First-principles data

[r2SCAN+U] Sr2FeHfO6 (space group C2/m): mean Bader basin volume V_Bader of Sr = 15.9 Å³, mean Bader basin volume V_Bader of Fe = 6.8 Å³, mean Bader basin volume V_Bader of Hf = 9.6 Å³, mean Bader basin volume V_Bader of O = 12.9 Å³
[r2SCAN+U] CaMg₃₀TiO₃₂ (space group P4/mmm): VBM offset between the two spin channels = 3.99 eV, onset of opposite-spin states above the bottom of the conduction band = 0.04 eV
[r2SCAN meta-GGA] Sr₂MgPt₂Al (space group Ibam): reflectance at a wavelength of 450 nm = 48 %, reflectance at a wavelength of 550 nm = 64 %, reflectance at a wavelength of 633 nm = 68 %, reflectance at a wavelength of 650 nm = 67 %
[r2SCAN meta-GGA] a-Si:H (56 at.% Si and 44 at.% H, ρ = 2.072 g/cm³) (remark: a learned potential made the glass): zero-frequency dielectric constant = 11.725
[r2SCAN+rVV10] CrIr₃ (space group P2/m) (remark: not the ground state): D(E) averaged from about 0.4 eV below to about 0.4 eV above EF = 0.830 states/eV per atom, largest atomic spin magnetic moment = 2.440 μB
[r2SCAN meta-GGA] CdSnSi₂O₇ (space group C2): strong-absorption edge at α = 10 × 10⁴ cm⁻¹ = 5.424 eV, reflectance R at λ = 589 nm = 7.788 %, refractive index at 589 nm = 1.774, extinction coefficient κ (λ = 589 nm) = 0.000, refractive index at 193 nm = 1.970, extinction coefficient κ (λ = 193 nm) = 0.360
[r2SCAN meta-GGA] Zr₂InN MAX phase: interband contribution to ε2 at 0.5 eV = 26, interband contribution to ε2 at 0.75 eV = 29, interband contribution to ε2 at 1 eV = 28, interband contribution to ε2 at 1.25 eV = 27, interband contribution to ε2 at 1.5 eV = 24, interband contribution to ε2 at 2 eV = 24
[r2SCAN meta-GGA] Nb₂AlC in contact with SiGe(110): interface energy E_int = 0.26 J m⁻²
[r2SCAN with HSE06 band edges] NaBa₃TaO₆ (space group R-3c), sodium-on-tantalum antisite, in the growth that favours it most: formation energy in the -1 charge state with the Fermi level at the valence band maximum = 4.41 eV, formation energy in the -2 charge state with the Fermi level at the valence band maximum = 5.98 eV, formation energy in the -3 charge state with the Fermi level at the valence band maximum = 7.80 eV, formation energy in the -4 charge state with the Fermi level at the valence band maximum = 9.94 eV
[r2SCAN+rVV10 with HSE06 band edges] rhombohedral NaNO₃(10-11)/cubic antiperovskite Sr₃BiN(110) heterojunction: Ev(film) - Ev(substrate) = -4.68 eV, Ec(film) - Ec(substrate) = -0.279 eV
[r2SCAN meta-GGA] Y₃NiB₇ (space group Cmcm): per-atom electron population of the occupied Y(4d) states = 2.1, normalized first moment of the occupied Y 4d projected density of states about EF = -3.18 eV, per-atom electron population of the occupied Ni(3d) states = 8.6, normalized first moment of the occupied Ni 3d projected density of states about EF = -2.94 eV, per-atom electron population of the occupied B(2p) states = 2.5, normalized first moment of the occupied B 2p projected density of states about EF = -4.04 eV
[r2SCAN meta-GGA] CoAl(BO₃)₂ (space group R32), temperature: 300, grain: 20: lattice contribution to the thermal conductivity at 300 K, maximized over direction (Boltzmann equation, r2SCAN functional) = 42.60 W/m·K, direction-averaged phonon thermal conductivity of the isotopically pure crystal at 300 K from the Boltzmann transport equation with r2SCAN = 40.36 W/m·K, r2SCAN BTE 4ph share of heat-carrying phonon scattering at T = 300 K = 1.8 %, r2SCAN BTE mean free path Λ50 at 50% thermal conductivity accumulation at 300 K = 74.0 nm, a-axis lattice thermal conductivity at 300 K (r2SCAN, phonon BTE) = 42.60 W/m·K, b-axis κl at T = 300 K obtained by solving the BTE with the r²SCAN functional = 42.60 W/m·K
[r2SCAN+rVV10] Cd0.25Zn0.75Se (space group P63mc), random alloy: E_f = -0.79 eV/atom
[r2SCAN+rVV10] orthorhombic SrHfO₃(001)/orthorhombic P(010): interfacial work of separation = 0.411 J m⁻², shortest interatomic distance across the interface = 2.85 angstrom, interface dipole potential step ΔV = 0.0750 eV
[HSE06 hybrid DFT] ZnScInS₃ (space group Cmcm): calculated energy band gap = 2.06 eV
[EAM (force field)] CoAg (space group P4/nmm) (remark: without LO-TO splitting): maximum zone-center phonon frequency (no LO-TO splitting) = 257 cm-1
[r2SCAN meta-GGA] Mg8InAl2 (space group Imm2): mean Bader basin volume V_Bader of Mg = 9.4 Å³, mean Bader basin volume V_Bader of In = 54.6 Å³, mean Bader basin volume V_Bader of Al = 54.5 Å³
[r2SCAN meta-GGA] Ba₂Ga₃Ge (space group Fmmm): exothermicity of the reaction with Mg(s) = 0.24 eV per Mg atom, first-step mass gain due to Mg uptake = 4.4 %
[BEEF-vdW] Ru₂Co₅Ni (space group I4/mmm): net magnetization = 1.36 Bohr magnetons per atom
[r2SCAN meta-GGA] Sc₈CTe₄Se₃ (space group R-3m): second-order elastic constant C11 = 147 GPa, second-order elastic constant C12 = 39.7 GPa, second-order elastic constant C13 = 51.8 GPa, second-order elastic constant C33 = 144 GPa, second-order elastic constant C44 = 56.4 GPa, second-order elastic constant C14 = -12.3 GPa
[r2SCAN+rVV10] Sn₂Ge₄Te₇ (space group R-3m): ρλ product along the least favorable axis = 80.6 ×10⁻¹⁶ Ω m²
[HSE06 hybrid DFT] bixbyite In2O3 (space group Ia-3), C on O's site next to Sn on In's site (remark: C_O–Sn_In(+7) has rearranged away from the named sites; C_O–Sn_In(+7) may not be converged): metastable (7+/6+) thermodynamic transition level above the valence band edge = 0.79 eV, metastable (7+/6+) thermodynamic transition level below the conduction band edge = 1.81 eV
[HSE06 with spin–orbit coupling] AgInO(SeO₄) (space group C2/c), electron transport: S (900 K, doping 1e+18 cm⁻³) = -501 μV/K, S (900 K, doping 1e+19 cm⁻³) = -306 μV/K, S (900 K, doping 1e+20 cm⁻³) = -130 μV/K
[r2SCAN meta-GGA] Pd₂AgAl₈ (space group C2/m): first-neighbor distance r(Al–Al) = 2.46 angstrom, shortest Pd–Al bond length = 2.58 angstrom, shortest Ag–Al bond length = 2.63 angstrom